MnNa2Cl4 in #55; DFT (r2SCAN); bulk modulus 30 GPa
RaCrP2O7 in P-1; hybrid DFT (HSE06); sizes of the largest moments within atomic spheres (Cr) 3.13 μB